Computed values

Calculations on BaSrTiO4 (space group I4mm) (temperature: 300 K) with r2SCAN yield an isochoric heat capacity of 2.39 MJ/(m³ K) and a cubic forces at classical thermal displacements percent of harmonic of 13.